Computed values

formula & space group & theory & result \\
\hline
Ca2Pt3 & Cmce & r²SCAN & N_3d(E_F) of Ca in states/(eV·Ca atom) 0.13; N_5d(E_F) of Pt in states/(eV·Pt atom) 0.20 \\
Ge3O2Sc4Y2 & I4/mmm & r²SCAN & N_4d(E_F) of Y in states/(eV·Y atom) 0.70; N_3d(E_F) of Sc in states/(eV·Sc atom) 0.74; N_4s(E_F) of Ge in states/(eV·Ge atom) 0.004; N_4p(E_F) of Ge in states/(eV·Ge atom) 0.16; N_2p(E_F) of O in states/(eV·O atom) 0.034 \\
HfScW4 & F-43m & r²SCAN & N_3d(E_F) of Sc in states/(eV·Sc atom) 0.66; N_5d(E_F) of Hf in states/(eV·Hf atom) 0.93; N_5d(E_F) of W in states/(eV·W atom) 0.37 \\
Cr6RuSi & Pm-3 & r²SCAN & N_3d(E_F) of Cr in states/(eV·Cr atom) 0.20; N_4d(E_F) of Ru in states/(eV·Ru atom) 0.20; N_3p(E_F) of Si in states/(eV·Si atom) 0.053 \\
Fe4PdRh3 & P4/mmm & r²SCAN & N_3d(E_F) of Fe in states/(eV·Fe atom) 1.02; N_4d(E_F) of Rh in states/(eV·Rh atom) 0.23; N_4d(E_F) of Pd in states/(eV·Pd atom) 0.42 \\
CaIn4O8Y & R3m & r²SCAN & N_3d(E_F) of Ca in states/(eV·Ca atom) 0.021; N_4d(E_F) of Y in states/(eV·Y atom) 0.014; N_5s(E_F) of In in states/(eV·In atom) 0.14; N_5p(E_F) of In in states/(eV·In atom) 0.051; N_2p(E_F) of O in states/(eV·O atom) 0.056 \\
N5Ti6 & C2/m & r²SCAN & N_3d(E_F) of Ti in states/(eV·Ti atom) 0.72; N_2p(E_F) of N in states/(eV·N atom) 0.083 \\
SrCo2AsN & Cmcm & r²SCAN & N_4d(E_F) of Sr in states/(eV·Sr atom) 0.17; N_3d(E_F) of Co in states/(eV·Co atom) 0.83; N_4s(E_F) of As in states/(eV·As atom) 0.020; N_4p(E_F) of As in states/(eV·As atom) 0.20; N_2p(E_F) of N in states/(eV·N atom) 0.33 \\
Y2MgRuC & P4/mmm & r²SCAN & N_4d(E_F) of Y in states/(eV·Y atom) 0.40; N_4d(E_F) of Ru in states/(eV·Ru atom) 0.26; N_2p(E_F) of C in states/(eV·C atom) 0.060 \\
Ge9Y2 & Pmmn & r²SCAN & N_4d(E_F) of Y in states/(eV·Y atom) 0.36; N_4s(E_F) of Ge in states/(eV·Ge atom) 0.050; N_4p(E_F) of Ge in states/(eV·Ge atom) 0.21 \\
Ir4Si3TiY2 & P-4m2 & r²SCAN & N_4d(E_F) of Y in states/(eV·Y atom) 0.54; N_3d(E_F) of Ti in states/(eV·Ti atom) 0.98; N_5d(E_F) of Ir in states/(eV·Ir atom) 0.25; N_3p(E_F) of Si in states/(eV·Si atom) 0.28 \\
MgRu5Zr4 & P4/mmm & r²SCAN & N_4d(E_F) of Zr in states/(eV·Zr atom) 0.26; N_4d(E_F) of Ru in states/(eV·Ru atom) 0.32 \\
Cu5AuZnGa2 & Cmc21 & r²SCAN & N_3d(E_F) of Cu in states/(eV·Cu atom) 0.090; N_5d(E_F) of Au in states/(eV·Au atom) 0.084; N_3d(E_F) of Zn in states/(eV·Zn atom) 0.007; N_4s(E_F) of Ga in states/(eV·Ga atom) 0.080; N_4p(E_F) of Ga in states/(eV·Ga atom) 0.44 \\
GaLa2Si2 & Immm & r²SCAN & N_5d(E_F) of La in states/(eV·La atom) 0.87; N_4f(E_F) of La in states/(eV·La atom) 0.074; N_4s(E_F) of Ga in states/(eV·Ga atom) 0.086; N_4p(E_F) of Ga in states/(eV·Ga atom) 0.23; N_3p(E_F) of Si in states/(eV·Si atom) 0.31 \\
As2BaPd3 & C2/m & r²SCAN & N_5d(E_F) of Ba in states/(eV·Ba atom) 0.40; N_4d(E_F) of Pd in states/(eV·Pd atom) 0.40; N_4s(E_F) of As in states/(eV·As atom) 0.036; N_4p(E_F) of As in states/(eV·As atom) 0.55 \\
chromium sesquiselenide & P-31c & r²SCAN & N_3d(E_F) of Cr in states/(eV·Cr atom) 0.025; N_4p(E_F) of Se in states/(eV·Se atom) 0.041 \\